Q: What does r2SCAN give for B-type Y2O3?
A: The VBM shift per unit temperature at 300 K excluding lattice expansion is 0.36 meV/K, the ZPR_v at fixed lattice constants is 283 meV and the fixed-lattice ΔE_VBM(300 K) is 335 meV.

Task: estimate the r2SCAN+rVV10 result for a-HfLaAlOxNy (Hf:La:Al = 70:23:7, O:N = 57:43) (remark: a learned potential made the glass).
Answer: density 8.55 g cm⁻³

Q: What does r2SCAN give for CaMg3Si3O10 (P-1)?
A: The Si–O nearest-neighbor distance is 1.57 angstrom, the Mg–O nearest-neighbor distance is 1.96 angstrom and the Ca–O nearest-neighbor distance is 2.29 angstrom.

Q: What does r2SCAN+rVV10 give for the (100) surface of La4AsSe3 (I4/mmm) (ending in La4AsSe3 over La4AsSe3)?
A: The E_surf is 0.76 J m⁻².

Task: estimate the PBEsol result for ordered Ta0.25Nb0.75NO (P1).
Answer: static dielectric constant ε_0 29.7

Task: estimate the r2SCAN result for In4BN2As3 (Cm).
Answer: calculated E_g 0.00 eV

Q: What does HSE06 give for C16H18O3 (P2_1)?
A: The calculated lowest direct bandgap is 3.45 eV and the calculated SOC-corrected band gap is 3.42 eV.

Task: estimate the r2SCAN result for RaSr3Ti4O12 (P4/mmm).
Answer: energy above the ground-state hull 11 meV atom⁻¹, cohesive energy per atom 6.39 eV per atom, density 5.90 g cm⁻³ and ΔE_f with SOC -3.402 eV per atom

Task: estimate the PBEsol result for PtMn (P4/mmm) (+2.25% biaxial strain in the (110) plane, other dimensions held).
Answer: net spin moment 0.00 μ_B/atom

Task: estimate the r2SCAN result for Li2ThBi2 (P-3m1) (at 1 GPa).
Answer: m_h* (harmonic average over directions) 0.290 m_e

Task: estimate the PET-OMAD-S (machine-learned potential) result for CaSn2S3 (I4/mmm).
Answer: min. optical phonon freq. at Γ (imag. as negative) 48.45 cm⁻¹

Q: What does PBE0 give for the N_O–Zn_Sn complex in rutile SnO2 (P4_2/mnm)?
A: The binding energy of the complex (positive if bound) for (N_O–Zn_Sn)[+2] formed from N_O[+2] + Zn_Sn[0] is 5.33 eV, the binding energy of the complex (positive if bound) for (N_O–Zn_Sn)[0] formed from N_O[0] + Zn_Sn[0] is 2.24 eV and the binding energy of the complex (positive if bound) for (N_O–Zn_Sn)[-2] formed from N_O[0] + Zn_Sn[-2] is 0.00 eV.

Task: estimate the r2SCAN result for Ag2Zn4Ga (C2/m).
Answer: density of states at the Fermi energy 0.23 per eV per atom

Q: What does r2SCAN with HSE06 band edges give for Cl_O in orthorhombic LaTaO4 (site 4a at 0 0.09 0.58) (remark: further charges may be stable; The perfect crystal gains by a distortion that a defect or a carrier set off in another calculation, so it is probably unstable at 0 K, and these numbers are for the undistorted form)?
A: The N_unpaired (q = +1) is 0.00 and the N_unpaired (q = 0) is 1.

Task: estimate the r2SCAN result for Ga4NP3 (P3m1).
Answer: calculated E_g 0.00 eV

Q: What does r2SCAN give for the F_O–H_i complex in monoclinic HfO2 (P2_1/c)?
A: The E(+2/0) - E_VBM is 2.96 eV and the E(0/-2) - E_VBM is 4.71 eV.